Q: What does r²SCAN give for La2Au3Ga2 in Cmcm?
A: The interband contribution to ε2 at 3 eV is 10 and the interband contribution to ε2 at 5 eV is 7.3.

Q: What does r²SCAN give for La2Pt4Ga3Si in P-4m2?
A: The interband contribution to ε2 at 0.5 eV is 69, the interband contribution to ε2 at 0.75 eV is 60, the interband contribution to ε2 at 1 eV is 43, the interband contribution to ε2 at 1.25 eV is 30, the interband contribution to ε2 at 1.5 eV is 19 and the interband contribution to ε2 at 2 eV is 13.

Task: estimate the r²SCAN result for ZrTiMo in Imma.
Answer: interband contribution to ε2 at 3 eV 21 and interband contribution to ε2 at 5 eV 12

Task: estimate the r²SCAN result for Pt3Zn4 in R-3m.
Answer: interband contribution to ε2 at 0.5 eV 65, interband contribution to ε2 at 0.75 eV 65, interband contribution to ε2 at 1 eV 31, interband contribution to ε2 at 1.25 eV 20, interband contribution to ε2 at 1.5 eV 14 and interband contribution to ε2 at 2 eV 14

Q: What does r²SCAN give for La2Ni4ZnSi3 in P-4m2?
A: The interband contribution to ε2 at 0.5 eV is 83, the interband contribution to ε2 at 0.75 eV is 41, the interband contribution to ε2 at 1 eV is 24, the interband contribution to ε2 at 1.25 eV is 19, the interband contribution to ε2 at 1.5 eV is 16 and the interband contribution to ε2 at 2 eV is 17.

Task: estimate the r²SCAN result for CrNi6Al in P4/mmm.
Answer: interband contribution to ε2 at 0.5 eV 49, interband contribution to ε2 at 0.75 eV 53, interband contribution to ε2 at 1 eV 58, interband contribution to ε2 at 1.25 eV 56, interband contribution to ε2 at 1.5 eV 46 and interband contribution to ε2 at 2 eV 33

Q: What does r²SCAN give for BaPt4In in F-43m?
A: The interband contribution to ε2 at 3 eV is 16 and the interband contribution to ε2 at 5 eV is 7.0.

Q: What does r²SCAN give for Ca2InSn in P4/mmm?
A: The interband contribution to ε2 at 0.5 eV is 38, the interband contribution to ε2 at 0.75 eV is 24, the interband contribution to ε2 at 1 eV is 21, the interband contribution to ε2 at 1.25 eV is 23, the interband contribution to ε2 at 1.5 eV is 16 and the interband contribution to ε2 at 2 eV is 8.8.

Task: estimate the r²SCAN result for Ba2Mg4AlGe3 in P-4m2.
Answer: interband contribution to ε2 at 3 eV 17 and interband contribution to ε2 at 5 eV 5.3

Q: What does r²SCAN give for Nb6GaSn in Amm2?
A: The interband contribution to ε2 at 3 eV is 21 and the interband contribution to ε2 at 5 eV is 12.

Q: What does r²SCAN give for V3AuC in Pm-3m?
A: The interband contribution to ε2 at 3 eV is 16 and the interband contribution to ε2 at 5 eV is 8.3.

Q: What does r²SCAN give for BaZn2Ga in Amm2?
A: The interband contribution to ε2 at 3 eV is 14 and the interband contribution to ε2 at 5 eV is 4.5.